DFT results

Crystal	Symmetry	System	Theory	Remark	Result
BiAsTe3	P21/m	hole transport	r2SCAN with spin–orbit coupling	The undoped crystal's own electrons and holes change the coefficient by 10 μV/K or more up to 10¹⁸ per cm³ at 300 K, up to 10²⁰ at 600 K and up to 10²⁰ at 900 K, and the second set's often at heavier doping and lower temperature too. Those values, of which some even have their sign reversed, hang on the gap, and on giving electrons and holes the same relaxation time. r2SCAN usually makes a gap too narrow. HSE06 gives these bands a gap of 0.40 eV	Seebeck coefficient α for a doping density of 1e+18/cm³ at 600 K -56 μV/K; Seebeck coefficient α for a doping density of 1e+19/cm³ at 600 K 99 μV/K; Seebeck coefficient α for a doping density of 1e+20/cm³ at 600 K 264 μV/K; Seebeck coefficient α for a doping density of 1e+21/cm³ at 600 K 102 μV/K
AgZnInSe3	Cm	hole transport	r2SCAN with spin–orbit coupling	The undoped crystal's own electrons and holes change the coefficient by 10 μV/K or more up to 10¹⁹ per cm³ at 600 K and up to 10¹⁹ at 900 K, and the second set's often at heavier doping and lower temperature too. Those values, of which some even have their sign reversed, hang on the gap, and on giving electrons and holes the same relaxation time. r2SCAN usually makes a gap too narrow. HSE06 gives these bands a gap of 0.93 eV	Seebeck coefficient α for a doping density of 1e+18/cm³ at 600 K 144 μV/K; Seebeck coefficient α for a doping density of 1e+19/cm³ at 600 K 421 μV/K; Seebeck coefficient α for a doping density of 1e+20/cm³ at 600 K 235 μV/K; Seebeck coefficient α for a doping density of 1e+21/cm³ at 600 K 63 μV/K
LaCuOTe	P4/nmm	electron carriers	HSE06 with spin–orbit coupling	-	Seebeck coefficient α for a doping density of 1e+18/cm³ at 600 K -588 μV/K; Seebeck coefficient α for a doping density of 1e+19/cm³ at 600 K -396 μV/K; Seebeck coefficient α for a doping density of 1e+20/cm³ at 600 K -242 μV/K; Seebeck coefficient α for a doping density of 1e+21/cm³ at 600 K -126 μV/K
Li2SrTa2O7	I4/mmm	electron carriers	HSE06 with spin–orbit coupling	-	Seebeck coefficient α for a doping density of 1e+18/cm³ at 600 K -561 μV/K; Seebeck coefficient α for a doping density of 1e+19/cm³ at 600 K -363 μV/K; Seebeck coefficient α for a doping density of 1e+20/cm³ at 600 K -176 μV/K; Seebeck coefficient α for a doping density of 1e+21/cm³ at 600 K -41 μV/K
Mg6Sn2Si	Immm	hole transport	HSE06 with spin–orbit coupling	-	Seebeck coefficient α for a doping density of 1e+18/cm³ at 600 K -60 μV/K; Seebeck coefficient α for a doping density of 1e+19/cm³ at 600 K 253 μV/K; Seebeck coefficient α for a doping density of 1e+20/cm³ at 600 K 187 μV/K; Seebeck coefficient α for a doping density of 1e+21/cm³ at 600 K 67 μV/K
HoWO4Cl	C2/m	holes	HSE06	-	Seebeck coefficient α for a doping density of 1e+18/cm³ at 600 K 747 μV/K; Seebeck coefficient α for a doping density of 1e+19/cm³ at 600 K 549 μV/K; Seebeck coefficient α for a doping density of 1e+20/cm³ at 600 K 349 μV/K; Seebeck coefficient α for a doping density of 1e+21/cm³ at 600 K 141 μV/K
marcasite-type FeP2	Pnnm	holes	r2SCAN with spin–orbit coupling	The undoped crystal's own electrons and holes change the coefficient by 10 μV/K or more up to 10¹⁹ per cm³ at 600 K and up to 10²⁰ at 900 K, and the second set's often at heavier doping and lower temperature too. Those values, of which some even have their sign reversed, hang on the gap, and on giving electrons and holes the same relaxation time. r2SCAN usually makes a gap too narrow. HSE06 gives these bands a gap of 1.54 eV	Seebeck coefficient α for a doping density of 1e+18/cm³ at 600 K 113 μV/K; Seebeck coefficient α for a doping density of 1e+19/cm³ at 600 K 610 μV/K; Seebeck coefficient α for a doping density of 1e+20/cm³ at 600 K 442 μV/K; Seebeck coefficient α for a doping density of 1e+21/cm³ at 600 K 253 μV/K
Ba3ThSe7	Imm2	electrons	r2SCAN with spin–orbit coupling	The undoped crystal's own electrons and holes change the coefficient by 10 μV/K or more up to 10¹⁸ per cm³ at 900 K, and the second set's often at heavier doping and lower temperature too. Those values hang on the gap, and on giving electrons and holes the same relaxation time. r2SCAN usually makes a gap too narrow. HSE06 gives these bands a gap of 1.72 eV	Seebeck coefficient α for a doping density of 1e+18/cm³ at 600 K -600 μV/K; Seebeck coefficient α for a doping density of 1e+19/cm³ at 600 K -402 μV/K; Seebeck coefficient α for a doping density of 1e+20/cm³ at 600 K -206 μV/K; Seebeck coefficient α for a doping density of 1e+21/cm³ at 600 K -36 μV/K
Al2SbAs	I-42d	electron carriers	r2SCAN with spin–orbit coupling	-	Seebeck coefficient α for a doping density of 1e+18/cm³ at 600 K -570 μV/K; Seebeck coefficient α for a doping density of 1e+19/cm³ at 600 K -373 μV/K; Seebeck coefficient α for a doping density of 1e+20/cm³ at 600 K -187 μV/K; Seebeck coefficient α for a doping density of 1e+21/cm³ at 600 K -65 μV/K
MgZnO2	R-3m	holes	HSE06 with spin–orbit coupling	-	Seebeck coefficient α for a doping density of 1e+18/cm³ at 600 K 847 μV/K; Seebeck coefficient α for a doping density of 1e+19/cm³ at 600 K 649 μV/K; Seebeck coefficient α for a doping density of 1e+20/cm³ at 600 K 453 μV/K; Seebeck coefficient α for a doping density of 1e+21/cm³ at 600 K 269 μV/K
LaAl(BO3)2	R-3	electrons	HSE06 with spin–orbit coupling	-	Seebeck coefficient α for a doping density of 1e+18/cm³ at 600 K -798 μV/K; Seebeck coefficient α for a doping density of 1e+19/cm³ at 600 K -599 μV/K; Seebeck coefficient α for a doping density of 1e+20/cm³ at 600 K -401 μV/K; Seebeck coefficient α for a doping density of 1e+21/cm³ at 600 K -206 μV/K
KAuCl4	P21/c	holes	HSE06 with spin–orbit coupling	-	Seebeck coefficient α for a doping density of 1e+18/cm³ at 600 K 728 μV/K; Seebeck coefficient α for a doping density of 1e+19/cm³ at 600 K 530 μV/K; Seebeck coefficient α for a doping density of 1e+20/cm³ at 600 K 332 μV/K; Seebeck coefficient α for a doping density of 1e+21/cm³ at 600 K 136 μV/K
Bi2O2S	P-3m1	electron carriers	HSE06 with spin–orbit coupling	-	Seebeck coefficient α for a doping density of 1e+18/cm³ at 600 K -609 μV/K; Seebeck coefficient α for a doping density of 1e+19/cm³ at 600 K -416 μV/K; Seebeck coefficient α for a doping density of 1e+20/cm³ at 600 K -257 μV/K; Seebeck coefficient α for a doping density of 1e+21/cm³ at 600 K -120 μV/K
half-Heusler VRuSb	F-43m	holes	HSE06 with spin–orbit coupling	-	Seebeck coefficient α for a doping density of 1e+18/cm³ at 600 K 719 μV/K; Seebeck coefficient α for a doping density of 1e+19/cm³ at 600 K 521 μV/K; Seebeck coefficient α for a doping density of 1e+20/cm³ at 600 K 325 μV/K; Seebeck coefficient α for a doping density of 1e+21/cm³ at 600 K 148 μV/K
YbPo	Fm-3m	electron carriers	r2SCAN with spin–orbit coupling	The undoped crystal's own electrons and holes change the coefficient by 10 μV/K or more up to 10²⁰ per cm³ at 300 K, up to 10²¹ at 600 K and up to 10²¹ at 900 K, and the second set's often at heavier doping and lower temperature too. Those values hang on the overlap, and on giving electrons and holes the same relaxation time. r2SCAN can close a real gap. HSE06 gives these bands a gap of 0.45 eV	Seebeck coefficient α for a doping density of 1e+18/cm³ at 600 K -76 μV/K; Seebeck coefficient α for a doping density of 1e+19/cm³ at 600 K -76 μV/K; Seebeck coefficient α for a doping density of 1e+20/cm³ at 600 K -75 μV/K; Seebeck coefficient α for a doping density of 1e+21/cm³ at 600 K -61 μV/K
C4H6ClLiN2	Pca21	hole transport	HSE06 with spin–orbit coupling	-	Seebeck coefficient α for a doping density of 1e+18/cm³ at 600 K 740 μV/K; Seebeck coefficient α for a doping density of 1e+19/cm³ at 600 K 542 μV/K; Seebeck coefficient α for a doping density of 1e+20/cm³ at 600 K 342 μV/K; Seebeck coefficient α for a doping density of 1e+21/cm³ at 600 K 133 μV/K
CaAg2MgF6	P21/c	electrons	HSE06 with spin–orbit coupling	-	Seebeck coefficient α for a doping density of 1e+18/cm³ at 600 K -500 μV/K; Seebeck coefficient α for a doping density of 1e+19/cm³ at 600 K -304 μV/K; Seebeck coefficient α for a doping density of 1e+20/cm³ at 600 K -128 μV/K
NaNbS2	P63/mmc	hole transport	r2SCAN with spin–orbit coupling	The undoped crystal's own electrons and holes change the coefficient by 10 μV/K or more up to 10¹⁹ per cm³ at 900 K, and the second set's often at heavier doping and lower temperature too. Those values hang on the gap, and on giving electrons and holes the same relaxation time. r2SCAN usually makes a gap too narrow. HSE06 gives these bands a gap of 1.12 eV	Seebeck coefficient α for a doping density of 1e+18/cm³ at 600 K 521 μV/K; Seebeck coefficient α for a doping density of 1e+19/cm³ at 600 K 329 μV/K; Seebeck coefficient α for a doping density of 1e+20/cm³ at 600 K 149 μV/K; Seebeck coefficient α for a doping density of 1e+21/cm³ at 600 K 88 μV/K
As2SO6	P21212	holes	r2SCAN with spin–orbit coupling	-	Seebeck coefficient α for a doping density of 1e+18/cm³ at 600 K 669 μV/K; Seebeck coefficient α for a doping density of 1e+19/cm³ at 600 K 471 μV/K; Seebeck coefficient α for a doping density of 1e+20/cm³ at 600 K 277 μV/K; Seebeck coefficient α for a doping density of 1e+21/cm³ at 600 K 115 μV/K
Sr6YAl(BO3)6	R-3	electron carriers	r2SCAN with spin–orbit coupling	-	Seebeck coefficient α for a doping density of 1e+18/cm³ at 600 K -500 μV/K; Seebeck coefficient α for a doping density of 1e+19/cm³ at 600 K -305 μV/K; Seebeck coefficient α for a doping density of 1e+20/cm³ at 600 K -129 μV/K; Seebeck coefficient α for a doping density of 1e+21/cm³ at 600 K -27 μV/K
Ca4SbAsO	I4mm	holes	HSE06 with spin–orbit coupling	-	Seebeck coefficient α for a doping density of 1e+18/cm³ at 600 K 525 μV/K; Seebeck coefficient α for a doping density of 1e+19/cm³ at 600 K 332 μV/K; Seebeck coefficient α for a doping density of 1e+20/cm³ at 600 K 170 μV/K; Seebeck coefficient α for a doping density of 1e+21/cm³ at 600 K 64 μV/K
ZrTiSe4	P2/m	electron carriers	r2SCAN with spin–orbit coupling	The undoped crystal's own electrons and holes change the coefficient by 10 μV/K or more up to 10²⁰ per cm³ at 300 K, up to 10²⁰ at 600 K and up to 10²¹ at 900 K, and the second set's often at heavier doping and lower temperature too. Those values, of which some even have their sign reversed, hang on the overlap, and on giving electrons and holes the same relaxation time. r2SCAN can close a real gap. HSE06 gives these bands a gap of 0.23 eV	Seebeck coefficient α for a doping density of 1e+18/cm³ at 600 K 22 μV/K; Seebeck coefficient α for a doping density of 1e+19/cm³ at 600 K 15 μV/K; Seebeck coefficient α for a doping density of 1e+20/cm³ at 600 K -52 μV/K; Seebeck coefficient α for a doping density of 1e+21/cm³ at 600 K -121 μV/K
SrCa3Ti4O12	Pm	hole transport	HSE06 with spin–orbit coupling	-	Seebeck coefficient α for a doping density of 1e+18/cm³ at 600 K 831 μV/K; Seebeck coefficient α for a doping density of 1e+19/cm³ at 600 K 633 μV/K; Seebeck coefficient α for a doping density of 1e+20/cm³ at 600 K 436 μV/K; Seebeck coefficient α for a doping density of 1e+21/cm³ at 600 K 245 μV/K
C7H2Ag2O6	C2/c	hole transport	HSE06 with spin–orbit coupling	-	Seebeck coefficient α for a doping density of 1e+18/cm³ at 600 K 685 μV/K; Seebeck coefficient α for a doping density of 1e+19/cm³ at 600 K 486 μV/K; Seebeck coefficient α for a doping density of 1e+20/cm³ at 600 K 291 μV/K; Seebeck coefficient α for a doping density of 1e+21/cm³ at 600 K 117 μV/K
RbYTe2	P63/mmc	holes	r2SCAN with spin–orbit coupling	-	Seebeck coefficient α for a doping density of 1e+18/cm³ at 600 K 536 μV/K; Seebeck coefficient α for a doping density of 1e+19/cm³ at 600 K 339 μV/K; Seebeck coefficient α for a doping density of 1e+20/cm³ at 600 K 150 μV/K; Seebeck coefficient α for a doping density of 1e+21/cm³ at 600 K 53 μV/K
CoAsS	P213	electron carriers	HSE06 with spin–orbit coupling	-	Seebeck coefficient α for a doping density of 1e+18/cm³ at 600 K -762 μV/K; Seebeck coefficient α for a doping density of 1e+19/cm³ at 600 K -564 μV/K; Seebeck coefficient α for a doping density of 1e+20/cm³ at 600 K -367 μV/K; Seebeck coefficient α for a doping density of 1e+21/cm³ at 600 K -181 μV/K
Sr3Zr2O7	I4/mmm	electron carriers	r2SCAN with spin–orbit coupling	-	Seebeck coefficient α for a doping density of 1e+18/cm³ at 600 K -558 μV/K; Seebeck coefficient α for a doping density of 1e+19/cm³ at 600 K -360 μV/K; Seebeck coefficient α for a doping density of 1e+20/cm³ at 600 K -171 μV/K; Seebeck coefficient α for a doping density of 1e+21/cm³ at 600 K -44 μV/K
B20 PtAl	P213	electrons	r2SCAN with spin–orbit coupling	The undoped crystal's own electrons and holes change the coefficient by 10 μV/K or more up to 10²¹ per cm³ at 300 K, up to 10²¹ at 600 K and up to 10²¹ at 900 K, and the second set's often at heavier doping and lower temperature too. Those values, of which some even have their sign reversed, hang on the overlap, and on giving electrons and holes the same relaxation time. HSE06 gives these bands no gap	Seebeck coefficient α for a doping density of 1e+18/cm³ at 600 K 34 μV/K; Seebeck coefficient α for a doping density of 1e+19/cm³ at 600 K 33 μV/K; Seebeck coefficient α for a doping density of 1e+20/cm³ at 600 K 32 μV/K; Seebeck coefficient α for a doping density of 1e+21/cm³ at 600 K 6 μV/K
Zr2Ni2InBi	I-42d	holes	HSE06 with spin–orbit coupling	-	Seebeck coefficient α for a doping density of 1e+18/cm³ at 600 K 20 μV/K; Seebeck coefficient α for a doping density of 1e+19/cm³ at 600 K 457 μV/K; Seebeck coefficient α for a doping density of 1e+20/cm³ at 600 K 301 μV/K; Seebeck coefficient α for a doping density of 1e+21/cm³ at 600 K 123 μV/K
Ba3SrMg2Si4O14	Cm	electron carriers	HSE06 with spin–orbit coupling	-	Seebeck coefficient α for a doping density of 1e+18/cm³ at 600 K -484 μV/K; Seebeck coefficient α for a doping density of 1e+19/cm³ at 600 K -289 μV/K; Seebeck coefficient α for a doping density of 1e+20/cm³ at 600 K -117 μV/K
RbLuS2	R-3m	hole transport	HSE06 with spin–orbit coupling	-	Seebeck coefficient α for a doping density of 1e+18/cm³ at 600 K 607 μV/K; Seebeck coefficient α for a doping density of 1e+19/cm³ at 600 K 411 μV/K; Seebeck coefficient α for a doping density of 1e+20/cm³ at 600 K 228 μV/K; Seebeck coefficient α for a doping density of 1e+21/cm³ at 600 K 87 μV/K
AgMoO3F	P21/m	hole transport	HSE06 with spin–orbit coupling	-	Seebeck coefficient α for a doping density of 1e+18/cm³ at 600 K 828 μV/K; Seebeck coefficient α for a doping density of 1e+19/cm³ at 600 K 630 μV/K; Seebeck coefficient α for a doping density of 1e+20/cm³ at 600 K 432 μV/K; Seebeck coefficient α for a doping density of 1e+21/cm³ at 600 K 236 μV/K